Simulation summary

[r2SCAN meta-GGA] SrPt2Ge2 (I4/mmm): permittivity at 633 nm (ε1) = -8.5, permittivity at 633 nm (ε2) = 9.4